Computed values

[PBE] TaMo (Cmmm): conventional cell volume (4 atoms) = 67.65 Å³, volume per atom = 16.91 Å³
[r2SCAN+rVV10] Rb2Te2 (P-62m): cell volume (12 atoms) = 559.6 Å³
[HSE06] WMoO4 (P21): volume of the unit cell = 131.0 Å³, number of atoms in the cell = 12, volume per atom = 10.92 Å³
[HSE06] K12SiTe3F10 (R-3m): volume of the unit cell (hexagonal axes) = 1831 Å³, number of formula units Z = 3
[r2SCAN] Bi3PtGe2O11 (P222): unit-cell volume (Z = 4) = 793.6 Å³, volume per atom = 11.67 Å³
[PET-OMAD-S (machine-learned potential)] In2SrBa2As4 (C2/m): volume of the unit cell (18 atoms) = 526.4 Å³, volume per atom = 29.25 Å³
[r2SCAN] CaYNiSi2 (C2/m): volume of the unit cell (Z = 4) = 393.4 Å³
[r2SCAN] FeCdO2 (I4_122) (remark: doubtful): unit-cell volume = 220.6 Å³, number of atoms in the cell = 16, volume per atom = 13.79 Å³
[PBE] PdLuCa (P-62m): volume of the unit cell (Z = 3) = 231.6 Å³, volume per atom = 25.73 Å³
[LDA] BiTlTe2 (R-3m): cell volume (hexagonal axes) = 387.4 Å³, number of atoms in the cell = 12
[PBE] Mn4Li6Sb5 (I-4): conventional cell volume (30 atoms) = 660.3 Å³
[PBEsol] 2H-GaCuO2: unit cell volume = 87.07 Å³, number of formula units Z = 2